Calculations on n-type conduction in scheelite-type neodymium arsenate with HSE yield a S (300 K, doping 1e+18 cm⁻³) of -480 μV K⁻¹, a S (300 K, doping 1e+19 cm⁻³) of -301 μV K⁻¹, a S (300 K, doping 1e+20 cm⁻³) of -194 μV K⁻¹ and a S (300 K, doping 1e+21 cm⁻³) of -89 μV K⁻¹.
With HSE06 with spin–orbit coupling, we obtain for hole-type charge carriers in Mg3ZnO4 (space group Cm, monoclinic) a S (300 K, doping 1e+18 cm⁻³) of 649 μV K⁻¹, a S (300 K, doping 1e+19 cm⁻³) of 452 μV K⁻¹, a S (300 K, doping 1e+20 cm⁻³) of 268 μV K⁻¹ and a S (300 K, doping 1e+21 cm⁻³) of 136 μV K⁻¹.
With r2SCAN with spin–orbit coupling, we obtain for electrons in AlB2-type TiB2 (space group P6/mmm) (remark: The undoped crystal's own electrons and holes change the coefficient by 10 μV/K or more up to 10²¹ per cm³ at 300 K, up to 10²¹ at 600 K and up to 10²¹ at 900 K, and the second set's often at heavier doping and lower temperature too. Those values hang on the overlap, and on giving electrons and holes the same relaxation time. r2SCAN can close a real gap) a S (300 K, doping 1e+18 cm⁻³) of -18 μV K⁻¹, a S (300 K, doping 1e+19 cm⁻³) of -18 μV K⁻¹, a S (300 K, doping 1e+20 cm⁻³) of -17 μV K⁻¹ and a S (300 K, doping 1e+21 cm⁻³) of -16 μV K⁻¹.
Calculations on electrons in BaIn (space group Cmcm) with HSE06 with spin–orbit coupling yield a S (300 K, doping 1e+18 cm⁻³) of 3 μV K⁻¹, a S (300 K, doping 1e+19 cm⁻³) of 3 μV K⁻¹, a S (300 K, doping 1e+20 cm⁻³) of 2 μV K⁻¹ and a S (300 K, doping 1e+21 cm⁻³) of -15 μV K⁻¹.
Calculations on electrons in NaPTeO5 (space group P-1) with HSE06 with spin–orbit coupling yield a S (300 K, doping 1e+18 cm⁻³) of -595 μV K⁻¹, a S (300 K, doping 1e+19 cm⁻³) of -398 μV K⁻¹, a S (300 K, doping 1e+20 cm⁻³) of -208 μV K⁻¹ and a S (300 K, doping 1e+21 cm⁻³) of -63 μV K⁻¹.
With r2SCAN with spin–orbit coupling, we obtain for holes in Cu3NbTe3Se (space group R3m) (remark: The undoped crystal's own electrons and holes change the coefficient by 10 μV/K or more up to 10¹⁸ per cm³ at 900 K, and the second set's often at heavier doping and lower temperature too. Those values hang on the gap, and on giving electrons and holes the same relaxation time. r2SCAN usually makes a gap too narrow. HSE06 gives these bands a gap of 1.40 eV) a S (300 K, doping 1e+18 cm⁻³) of 388 μV K⁻¹, a S (300 K, doping 1e+19 cm⁻³) of 198 μV K⁻¹, a S (300 K, doping 1e+20 cm⁻³) of 71 μV K⁻¹ and a S (300 K, doping 1e+21 cm⁻³) of 48 μV K⁻¹.
With HSE06 with spin–orbit coupling, we obtain for n-type conduction in CuScW2O8 (space group P-1, triclinic) a S (300 K, doping 1e+18 cm⁻³) of -646 μV K⁻¹, a S (300 K, doping 1e+19 cm⁻³) of -448 μV K⁻¹, a S (300 K, doping 1e+20 cm⁻³) of -255 μV K⁻¹ and a S (300 K, doping 1e+21 cm⁻³) of -97 μV K⁻¹.
Calculations on holes in CaZnO2 (space group P3121) with r2SCAN with spin–orbit coupling (remark: The holes are so heavy that they may hop rather than move in bands, which the calculation assumes) yield a S (300 K, doping 1e+18 cm⁻³) of 782 μV K⁻¹, a S (300 K, doping 1e+19 cm⁻³) of 584 μV K⁻¹, a S (300 K, doping 1e+20 cm⁻³) of 388 μV K⁻¹ and a S (300 K, doping 1e+21 cm⁻³) of 202 μV K⁻¹.
With HSE06 with spin–orbit coupling, we obtain for electrons in HfW2O8 (space group P213) a S (300 K, doping 1e+18 cm⁻³) of -730 μV K⁻¹, a S (300 K, doping 1e+19 cm⁻³) of -531 μV K⁻¹, a S (300 K, doping 1e+20 cm⁻³) of -333 μV K⁻¹ and a S (300 K, doping 1e+21 cm⁻³) of -132 μV K⁻¹.
With r2SCAN with spin–orbit coupling, we obtain for hole-type charge carriers in In7AlSb8 (space group F-43m, cubic) (remark: The undoped crystal's own electrons and holes change the coefficient by 10 μV/K or more up to 10¹⁸ per cm³ at 300 K, up to 10¹⁹ at 600 K and up to 10¹⁹ at 900 K, and the second set's often at heavier doping and lower temperature too. Those values, of which some even have their sign reversed, hang on the gap, and on giving electrons and holes the same relaxation time. r2SCAN usually makes a gap too narrow. HSE06 gives these bands a gap of 0.38 eV) a S (300 K, doping 1e+18 cm⁻³) of 361 μV K⁻¹, a S (300 K, doping 1e+19 cm⁻³) of 222 μV K⁻¹, a S (300 K, doping 1e+20 cm⁻³) of 76 μV K⁻¹ and a S (300 K, doping 1e+21 cm⁻³) of 25 μV K⁻¹.
Calculations on electrons in Cu2InGaS4 (space group I-4) with HSE06 with spin–orbit coupling yield a S (300 K, doping 1e+18 cm⁻³) of -274 μV K⁻¹, a S (300 K, doping 1e+19 cm⁻³) of -108 μV K⁻¹ and a S (300 K, doping 1e+20 cm⁻³) of -29 μV K⁻¹.
With r2SCAN with spin–orbit coupling, we obtain for electrons in Zn2TiO4 (space group P4322) a S (300 K, doping 1e+18 cm⁻³) of -575 μV K⁻¹, a S (300 K, doping 1e+19 cm⁻³) of -378 μV K⁻¹, a S (300 K, doping 1e+20 cm⁻³) of -191 μV K⁻¹ and a S (300 K, doping 1e+21 cm⁻³) of -61 μV K⁻¹.